Calculated properties

[r2SCAN] orthorhombic YTi2 (space group Cmcm, #63): magnetic moment = 0.00 μB per formula unit
[r2SCAN] rhombohedral Li(O2)4 (space group R-3m, #166) (remark: the magnetic order is undecided): magnetic moment = 3.00 μB per formula unit
[r2SCAN+D4] tetragonal LuY2O3Cl3 (space group P4/nmm, #129): magnetic moment = 0.00 μB per formula unit
[r2SCAN] tetragonal KCaOsO4 (space group P4/nmm, #129): magnetic moment = 0.00 μB per formula unit
[r2SCAN] O3-NaRhO2: magnetic moment = 0.00 μB per formula unit
[r2SCAN] orthorhombic Na2BaCu4O8 (space group Immm, #71): magnetic moment = 0.00 μB per formula unit
[LDA (VWN)] orthorhombic FePtNi6 (space group Pmm2, #25) (remark: another spin order may be lower): magnetic moment = 6.92 μB per formula unit
[PBE] tetragonal LaSn (space group P4/mmm, #123): magnetic moment = 0.00 μB per formula unit
[r2SCAN+rVV10] monoclinic CsK3Se4 (space group C2, #5): magnetic moment = 0.00 μB per formula unit
[PBEsol] V3Cr2C2N3 (space group R3m) (remark: another spin order may be lower): magnetic moment = 3.66 μB per formula unit
[r2SCAN] TiCuGe (space group Pnma): magnetic moment = 0.00 μB per formula unit
[r2SCAN+U+rVV10] Cr2TaO6 (space group P42/mnm): magnetic moment = 5.00 μB per formula unit
[HSE06] monoclinic AgVI4 (space group C2, #5): magnetic moment = 0.00 μB per formula unit
[r2SCAN+U+rVV10] monoclinic FePdOCl3 (space group Cm, #8): magnetic moment = 0.00 μB per formula unit
[PBEsol] AlBiFe2O6 (space group C2/m) (remark: not the ground state): magnetic moment = 4.29 μB per formula unit
[r2SCAN] tetragonal Sc2Cu2Ag (space group I4/mmm, #139): magnetic moment = 0.00 μB per formula unit
[r2SCAN] GaCr(BO3)2 (space group R-3): magnetic moment = 3.0 μB per formula unit
[rev-vdW-DF2] tetragonal PtI2Br2 (space group I4/mmm, #139): magnetic moment = 0.00 μB per formula unit
[r2SCAN] tetragonal Rb2FeP2O7 (space group P-42_1m, #113): magnetic moment = 0.00 μB per formula unit
[r2SCAN] Hf5Ti4N10 (space group P2/m): magnetic moment = 0.00 μB per formula unit
[r2SCAN+rVV10] tetragonal Rb2Hg3PbBi4 (space group P4mm, #99): magnetic moment = 0.00 μB per formula unit
[r2SCAN+rVV10] rhombohedral CsNi3In4 (space group R-3m, #166): magnetic moment = 0.00 μB per formula unit
[r2SCAN] orthorhombic Be2GeSiN4 (space group Pmn2_1, #31): magnetic moment = 0.00 μB per formula unit
[r2SCAN] Ti5Co2Zn4 (space group Pbam) (remark: the magnetic order is undecided): magnetic moment = 0.00 μB per formula unit